{"formula": "Rh3Al2Sn", "sg": "P4/mmm", "xc": "DFT-r2SCAN", "magnetization M [μB/atom]": 0.00}
{"formula": "Ga₂Pd₂Mg", "sg": "P4/mbm, tetragonal", "xc": "DFT-r2SCAN", "calculated band gap E_g [eV]": 0.00}
{"formula": "Cu₂Na₂Si₄O₁₁", "sg": "P1̄, triclinic", "case": "(010) face, terminated by Na over O and Si", "xc": "DFT-r2SCAN", "surface relaxation Δz of the outer Na atoms (relative to the slab center, outward positive) [Å]": 0.01}
{"formula": "MnZnGe₂O₆", "sg": "C2/c, monoclinic", "xc": "r2SCAN+U", "calculated band gap E_g [eV]": 1.69}
{"formula": "Y2SbS", "sg": "R-3m", "xc": "r2SCAN+rVV10", "maximum ρλ over the transport axes [×10⁻¹⁶ Ω m²]": 20.5}
{"formula": "AlInZnTe₄", "sg": "I4̄, tetragonal", "xc": "HISS+SOC", "calculated band gap E_g [eV]": 1.94}
{"formula": "Ba3FeSb2O6", "sg": "P-3m1", "case": "(10-10) surface, 15.0 Å film", "xc": "DFT-r2SCAN", "remark": "not the ground state", "density of states within about 0.2 eV of the Fermi energy [states/eV per atom]": 0.319, "largest on-site spin moment [μB]": 3.693}
{"formula": "InAlMgGeO₆", "sg": "R3, rhombohedral", "case": "on the lattice of MgAlInSnO6", "xc": "DFT-HSE06", "calculated smallest valence-to-conduction band gap at the same k-point [eV]": 4.369, "hole eff. mass (directional harmonic avg.) [m0]": 1.966}
{"formula": "chalcopyrite AgGaSe2", "sg": "I-42d", "experimental value": "bulk modulus = 65 GPa (chalcopyrite)", "xc": "OFR2", "bulk modulus K [GPa]": 61}
{"formula": "orthorhombic Zn₂PN₃ (100) with an orthorhombic NbB (111) overlayer", "xc": "r2SCAN+rVV10", "remark": "this method failed a lab check: work of separation", "work per unit area to separate the interface into two free surfaces [J/m²]": 1.88}
{"formula": "MnZn₄Se₅", "sg": "Cm, monoclinic", "xc": "DFT-r2SCAN", "mean-field critical temperature [K]": 163, "Weiss temperature θ_W [K]": -168}
{"formula": "LiTl2SbO6", "sg": "R3", "xc": "r2SCAN shifted to the HSE06 gap", "zero-frequency electronic refractive index": 2.18, "electronic part of the relative permittivity (ε_el)": 4.76, "index of refraction n for 589 nm light": 2.33, "static electronic birefringence": 0.114, "birefringence Δn at 589 nm": 0.115, "threshold energy for direct absorption of 1 per micrometer [eV]": 2.59}
{"formula": "Ga₃Ti₂Hf₃", "sg": "P6₃/mcm, hexagonal", "xc": "DFT-r2SCAN", "remark": "the magnetic order is undecided", "magnetization M [μB/atom]": 0.21}
{"formula": "Fe₂Rb₄O₅", "sg": "C2/c, monoclinic", "case": "at 300 K", "xc": "r2SCAN+U", "lattice thermal conductivity [W/(m K)]": 0.91, "isotopically pure lattice thermal conductivity [W/(m K)]": 0.91, "lattice thermal conductivity of a polycrystal with 100 nm grains [W/(m K)]": 0.83, "phonon thermal diffusivity D_ph [mm²/s]": 0.51, "isochoric volumetric heat capacity [MJ/(m³ K)]": 1.80, "anharmonic phonon line width in % of frequency (heat-capacity-weighted average)": 7.0}
{"formula": "GaHI", "sg": "Immm, orthorhombic", "xc": "DFT-PBEsol", "electron band mass [m0]": 0.29}
{"formula": "ordered Sn₀.₁₂₅Ge₀.₁₂₅Si₀.₇₅", "sg": "Pmm2, orthorhombic", "case": "V_Ge⁰, 32-atom cell, from the pure elements", "xc": "DFT-PBEsol", "E_f [eV]": 3.28}
{"formula": "IrSr₃O₅", "sg": "C2/c, monoclinic", "xc": "DFT-r2SCAN", "calculated minimum vertical gap between the valence and conduction bands [eV]": 0.31}
{"formula": "EuIr4In2Ge4", "sg": "I-42m", "case": "at 600 K", "xc": "DFT-r2SCAN", "κ_lat (a axis) [W/(m K)]": 1.8, "lattice thermal conductivity along the b axis [W/(m K)]": 1.8, "lattice thermal conductivity along the c axis [W/(m K)]": 1.8}
{"formula": "Mg2AuIn8", "sg": "P4/mmm", "xc": "DFT-r2SCAN", "PDOS(E_F) of gold 5d orbitals per eV per atom of Au": 0.097, "PDOS(E_F) of indium 5s orbitals per eV per atom of In": 0.14, "PDOS(E_F) of indium 5p orbitals per eV per atom of In": 0.34}
{"formula": "Hg₃Rb₄F₁₀", "sg": "I4/mmm, tetragonal", "xc": "DFT-r2SCAN", "calculated band gap E_g [eV]": 1.50}
{"formula": "CoLaC₂", "sg": "Cc, monoclinic", "xc": "HSE06 + SOC", "undoped σ/τ along the least conducting axis at room temperature [×10¹⁸ per Ω m s]": 0.0062, "undoped σ/τ along the least conducting axis at 600 K [×10¹⁸ per Ω m s]": 0.26, "undoped σ/τ along the least conducting axis at 900 K [×10¹⁸ per Ω m s]": 1.0}
{"formula": "HfSeTe", "sg": "P3m1, trigonal", "case": "+3% biaxial strain in the (0001) plane", "xc": "DFT (LDA)", "atomic volume [Å^3/atom]": 26.4}
{"formula": "Al₃Cu₁₂Si", "sg": "P4/mmm, tetragonal", "xc": "DFT-r2SCAN", "PDOS(E_F) of copper 3d orbitals per eV per atom of Cu": 0.096, "PDOS(E_F) of aluminum 3p orbitals per eV per atom of Al": 0.46, "PDOS(E_F) of silicon 3p orbitals per eV per atom of Si": 0.48}
{"formula": "Ba₂GeTe₅", "sg": "Cm, monoclinic", "xc": "r2SCAN + SOC", "spin splitting of the valence band [meV]": 18, "valence-band spin-splitting strength α_v [eV Å]": 0.77, "SOC-induced conduction-band spin splitting [meV]": 84}